Simulation summary

| compound | space group | system | functional | remark | result |
|---|---|---|---|---|---|
| cubic TiCoIrSn | F-43m, No. 216 | - | DFT-r2SCAN | - | minimum Co–Sn interatomic distance 2.70 Å; minimum Ti–Co interatomic distance 2.70 Å; minimum Ti–Ir interatomic distance 2.70 Å |
| HfN(100) [Fm-3m]/Pt5Se4(001) [P21/c] | - | - | r2SCAN+rVV10 | - | work per unit area to separate the interface into two free surfaces 2.22 J/m^2; minimum distance across the interface d_min 2.70 Å; contact potential difference -3.17 eV |
| orthorhombic CuZnSnO4 | Imma, No. 74 | - | DFT-r2SCAN | - | mh* along c 2.8 mₑ; hole eff. mass (b direction) 5.9 mₑ; mh* along a 6.6 mₑ |
| tetragonal KNaEuNbO5 | P4/nmm, No. 129 | 300 K | DFT-r2SCAN | - | median free path ℓ of the phonons that carry heat 33 nm; median group velocity vg of the heat carriers 2.5 km/s; thermal-conductivity-weighted median phonon lifetime 11 ps |
| cubic Ti4Mn2N | Fd-3m, No. 227 | neutral vacant Ti site, 16c site (0, 0, 0), under Ti-rich conditions | DFT-r2SCAN | ends as Mn on Ti's site beside a vacancy of Mn | energy of formation 1.63 eV |